formula & symmetry & case & functional & remark & result & experimental value \\
\hline
Bi$_2$SrSb & P4/mmm, no. 123 & - & r²SCAN+rVV10 & - & average volume per atom 30.7 Å3/atom & - \\
WZn$_3$PrN$_5$ & P6$_3$mc, no. 186 & - & DFT-r2SCAN & - & volumetric mass density 6.47 g cm⁻³; energy relative to competing phases 177 meV per atom & - \\
VTiO$_4$ & I4$_1$md, no. 109 & - & r²SCAN+U & - & C$_{11}$ 504 GPa; C$_{12}$ 65.9 GPa; C$_{13}$ 185 GPa; C$_{33}$ 426 GPa; C$_{44}$ 127 GPa; C$_{66}$ 56.7 GPa & - \\
Cs2MnF4 & I4/mmm & at 300 K & r²SCAN+U & - & cubic anharmonicity of the forces at classical thermal amplitudes as a percentage of the harmonic term 29; four-phonon percentage of the total scattering rate of heat-carrying phonons 11; tunnelling contribution as a percentage of thermal conductivity 11 & - \\
Na2TlPSe4 & P-421c & - & r²SCAN+rVV10 & - & convex hull distance ΔE$_{hull}$ 0.0 meV per atom; cohesive energy per atom 3.11 eV/atom; volumetric mass density 4.88 g cm⁻³; heat of formation with spin-orbit effects included -0.724 eV/atom & - \\
AgRu$_2$Sc$_8$ & Imm2, no. 44 & - & DFT-r2SCAN & - & real part ε$_1$ of the complex permittivity for 633 nm light 3.7; imaginary part of the relative permittivity at 633 nm 19 & - \\
In$_2$Ca$_6$ON & Fm$\bar{3}$m, no. 225 & - & DFT-r2SCAN & - & spin polarisation at the Fermi level 8 % & - \\
Ga$_6$ZnLa & P4/mmm, no. 123 & - & DFT-r2SCAN & - & real part ε$_1$ of the complex permittivity for 633 nm light -2.3; imaginary part of the relative permittivity at 633 nm 23 & - \\
Ba3BiN & P63/mmc & holes & r²SCAN+SOC & The undoped crystal's own electrons and holes change the coefficient by 10 μV/K or more up to 10¹⁸ per cm³ at 900 K, and the second set's often at heavier doping and lower temperature too. Those values hang on the gap, and on giving electrons and holes the same relaxation time. r2SCAN usually makes a gap too narrow. HSE06 gives these bands a gap of 0.99 eV & thermopower at 900 K for a doping level of 1e+18 cm⁻³ 388 μV K⁻¹; thermopower at 900 K for a doping level of 1e+19 cm⁻³ 354 μV K⁻¹; thermopower at 900 K for a doping level of 1e+20 cm⁻³ 183 μV K⁻¹; thermopower at 900 K for a doping level of 1e+21 cm⁻³ 83 μV K⁻¹ & - \\
Al$_2$BaSi$_2$ & I4/mmm, no. 139 & - & DFT-r2SCAN & - & ħω_ph at 50% of cumulative ρ(77 K) 9.7 meV & - \\
FePt14Ga & Amm2 & - & DFT-r2SCAN & - & magnetization M 0.00 μB per atom & - \\
Pb on O-terminated diamond(111) & - & - & r²SCAN with HSE06 band edges & this method failed its lab check & Schottky barrier Φ$_n$ 4.13 eV; Schottky barrier Φ$_p$ 1.17 eV & - \\
Ga$_4$MgSr (11$\bar{2}$0) surface & P6/mmm, no. 191 & 9.1 Å slab & DFT-PBEsol & - & calculated energy gap 0.00 eV & - \\
FrAsH & C2/m, no. 12 & - & DFT-HSE06 & - & calculated minimum vertical gap between the valence and conduction bands 1.36 eV; bandgap calculated with spin–orbit coupling (SOC) 1.04 eV; calculated minimum direct band gap with spin-orbit coupling 1.37 eV & - \\
AlCuPdZr & P$\bar{3}$m1, no. 164 & - & DFT-r2SCAN & - & PDOS(E$_F$) of zirconium 4d orbitals per eV per atom of Zr 1.03; PDOS(E$_F$) of palladium 4d orbitals per eV per atom of Pd 0.17; PDOS(E$_F$) of copper 3d orbitals per eV per atom of Cu 0.13; PDOS(E$_F$) of aluminum 3p orbitals per eV per atom of Al 0.50 & - \\
Ga$_4$As$_3$Bi & Amm2, no. 38 & - & DFT-r2SCAN & - & frequency of the lowest Γ-point optical mode (negative values denote imaginary frequencies) 36.10 cm-1 & - \\
Fe$_3$Si (triiron silicide) & Fm$\bar{3}$m, no. 225 & - & DFT-r2SCAN & - & magnetization M 1.64 μB per atom & saturation moment per atom = 1.15 μB (D0_3, polycrystal, 300 K, MPMS magnetometry) \\
PdCuMg2 & P4/mmm & - & PET-OMAD-S (machine-learned potential) & - & frequency of the lowest Γ-point optical mode (negative values denote imaginary frequencies) 47.16 cm-1 & - \\
Zn3Si & Cmmm & on the lattice of Cu3Si & DFT-HSE06 & doubtful & mean Fermi speed 14.33 10⁵ m/s & - \\
ZnY$_3$N & P4/mmm, no. 123 & - & DFT-HSE06 & - & calculated energy gap 0.00 eV & - \\
Al$_8$NiNb$_2$ & P4/mmm, no. 123 & - & MACE-MPA-0 (machine-learned potential) & - & average volume per atom 15.4 Å3/atom & - \\
rock-salt SnTe & Fm-3m & holes & HSE06+SOC & - & maximum PF/τ at room temperature 48 ×10¹⁰ W/(m K² s); maximum PF/τ at 600 K 110 ×10¹⁰ W/(m K² s); maximum PF/τ at 900 K 170 ×10¹⁰ W/(m K² s) & - \\
ordered Sr$_{0.25}$Ca$_{0.75}$TiO$_3$ & Pm, no. 6 & - & DFT-r2SCAN & - & specific heat at constant volume at 298 K 0.663 J g⁻¹ K⁻¹ & - \\
ordered Ga$_{0.2}$Al$_{0.8}$P & Imm2, no. 44 & Ga monovacancy (V$_{\mathrm{Ga}}$) & r²SCAN with HSE06 band edges & further charges may be stable & number of unpaired electrons (q = +3) 0.00; number of unpaired electrons (q = +1) 0.00; number of unpaired electrons (q = -1) 2; number of unpaired electrons (q = -2) 1; number of unpaired electrons (q = -3) 0.00 & - \\
Ho$_3$NdNa$_4$Te$_8$ & R$\bar{3}$m, no. 166 & - & r²SCAN+rVV10 & - & electron effective mass in the ab plane 0.42 m_e; effective mass of electrons along the crystallographic c axis 0.67 m_e & - \\
Hg$_6$S$_2$TeSe$_3$ & P1, no. 1 & - & Stillinger-Weber (force field) & - & bulk modulus 55 GPa & - \\
ScMo6S8 & P1 & - & DFT-r2SCAN & - & formation energy from the elements -1.02 eV/atom & - \\
Nb2VO7 & C2 & - & r²SCAN+U+rVV10 & the magnetic order is undecided & magnetization M 0.10 μB per atom & - \\
ErMoO4F & P21/c & S on F's site & r²SCAN with HSE06 band edges & further charges may be stable; 4f levels left out & (3+/+) transition level above the valence band 2.35 eV; (3+/+) transition level below the conduction band 2.89 eV & - \\
MnRaF$_6$ & R$\bar{3}$m, no. 166 & - & DFT-HSE06 & - & magnitude of the largest Mn magnetic moment within atomic spheres 2.53 μ_B & - \\
Ni2InTe & Pbcm & - & DFT-r2SCAN & - & absorptive part of the interband relative permittivity at 0.5 eV 72; absorptive part of the interband relative permittivity at 0.75 eV 45; absorptive part of the interband relative permittivity at 1 eV 30; absorptive part of the interband relative permittivity at 1.25 eV 26; absorptive part of the interband relative permittivity at 1.5 eV 20; absorptive part of the interband relative permittivity at 2 eV 17 & - \\
C4H10TeS2Br4 & P1 & - & r²SCAN+rVV10 & - & principal EFG component V$_{zz}$ at the Te site -3.80 ×10²¹ V/m²; electric field gradient asymmetry η at the tellurium nucleus 1 & - \\